YPd8Au2 in C2/m, No. 12
functional: r2SCAN meta-GGA
remark: metallic, and in good metals electrons carry most of the heat
Pugh's ratio B/G: 3.30
longitudinal elastic wave velocity (vl): 4.23 km/s
vt: 1.97 km/s
average acoustic velocity: 2.21 km/s
Debye characteristic temperature: 260 K
theoretical minimum κL: 0.71 W/(m K)

SmAlGe in I41md, No. 109
functional: r2SCAN meta-GGA
remark: metallic, and in good metals electrons carry most of the heat
Pugh's ratio B/G: 1.46
longitudinal elastic wave velocity (vl): 5.05 km/s
vt: 3.02 km/s
average acoustic velocity: 3.34 km/s
Debye characteristic temperature: 357 K
theoretical minimum κL: 0.80 W/(m K)

LaIrO5 in P-1, No. 2
functional: r2SCAN meta-GGA
Pugh's ratio B/G: 2.19
longitudinal elastic wave velocity (vl): 4.07 km/s
vt: 2.17 km/s
average acoustic velocity: 2.42 km/s
Debye characteristic temperature: 294 K
theoretical minimum κL: 0.78 W/(m K)

ordered Ga0.5Al0.5Bi in I-42d, No. 122
functional: r²SCAN+rVV10
remark: metallic, and in good metals electrons carry most of the heat
Pugh's ratio B/G: 1.79
longitudinal elastic wave velocity (vl): 3.43 km/s
vt: 1.94 km/s
average acoustic velocity: 2.16 km/s
Debye characteristic temperature: 203 K
theoretical minimum κL: 0.41 W/(m K)

Mn5Ru3 in Cmmm
functional: r2SCAN meta-GGA
remark: metallic, and in good metals electrons carry most of the heat
Pugh's ratio B/G: 1.79
longitudinal elastic wave velocity (vl): 5.58 km/s
vt: 3.15 km/s
average acoustic velocity: 3.51 km/s
Debye characteristic temperature: 438 K
theoretical minimum κL: 1.2 W/(m K)

Zr2AuAl2 in C2/m, No. 12
functional: r2SCAN meta-GGA
remark: metallic, and in good metals electrons carry most of the heat
Pugh's ratio B/G: 2.02
longitudinal elastic wave velocity (vl): 5.29 km/s
vt: 2.89 km/s
average acoustic velocity: 3.22 km/s
Debye characteristic temperature: 358 K
theoretical minimum κL: 0.86 W/(m K)

Hg2CdTeSe2 in Cmc21, No. 36
functional: r²SCAN+rVV10
Pugh's ratio B/G: 3.87
longitudinal elastic wave velocity (vl): 3.02 km/s
vt: 1.32 km/s
average acoustic velocity: 1.49 km/s
Debye characteristic temperature: 142 K
theoretical minimum κL: 0.32 W/(m K)

Ti5WMn6 in Cmmm, No. 65
functional: r2SCAN meta-GGA
remark: metallic, and in good metals electrons carry most of the heat
Pugh's ratio B/G: 2.61
longitudinal elastic wave velocity (vl): 5.51 km/s
vt: 2.77 km/s
average acoustic velocity: 3.11 km/s
Debye characteristic temperature: 391 K
theoretical minimum κL: 1.1 W/(m K)

La4PdAu in P4/mcc
functional: r2SCAN meta-GGA
remark: metallic, and in good metals electrons carry most of the heat
Pugh's ratio B/G: 3.46
longitudinal elastic wave velocity (vl): 2.95 km/s
vt: 1.35 km/s
average acoustic velocity: 1.52 km/s
Debye characteristic temperature: 145 K
theoretical minimum κL: 0.32 W/(m K)

ordered BeTe0.5Se0.5 in I-42d, No. 122
functional: r2SCAN meta-GGA
Pugh's ratio B/G: 1.39
longitudinal elastic wave velocity (vl): 5.33 km/s
vt: 3.23 km/s
average acoustic velocity: 3.57 km/s
Debye characteristic temperature: 392 K
theoretical minimum κL: 0.90 W/(m K)

ScPdZnAl in F-43m
functional: r2SCAN meta-GGA
remark: metallic, and in good metals electrons carry most of the heat
Pugh's ratio B/G: 2.98
longitudinal elastic wave velocity (vl): 5.21 km/s
vt: 2.51 km/s
average acoustic velocity: 2.82 km/s
Debye characteristic temperature: 334 K
theoretical minimum κL: 0.90 W/(m K)

Sc4PdCu2Ag in R-3m, No. 166
functional: r2SCAN meta-GGA
remark: metallic, and in good metals electrons carry most of the heat
Pugh's ratio B/G: 2.71
longitudinal elastic wave velocity (vl): 4.98 km/s
vt: 2.48 km/s
average acoustic velocity: 2.78 km/s
Debye characteristic temperature: 316 K
theoretical minimum κL: 0.81 W/(m K)